Simulation summary

GeNb2 (I4/mcm) by PBEsol with the coupling to phonons -> electronic specific heat coefficient γ 8.21 mJ/(mol K²)
Nb4ZnSi (P4/mcc) by PBEsol with the coupling to phonons -> electronic specific heat coefficient γ 16.42 mJ/(mol K²)
La7Rh5 (C2/m) by PBEsol with the coupling to phonons -> electronic specific heat coefficient γ 26.18 mJ/(mol K²)